DFT results

We ran DFT (r2SCAN) on orthorhombic Ba₂Os₂Ir₂B (space group Imm2) and found that its cell volume is 288.7 Å³ and its number of formula units Z is 2. We ran DFT (r2SCAN) on Sr2Zn3O5 (space group Immm) and found that its unit-cell volume (Z = 2) is 258.2 Å³ and its volume per atom is 12.91 Å³.